Computed values

## rhombohedral Fr2Ni2Br3Cl3 in R-3m, rhombohedral
PBEsol results
remark: doubtful
unit-cell volume (hexagonal axes): 732.5 Å³
number of formula units Z: 3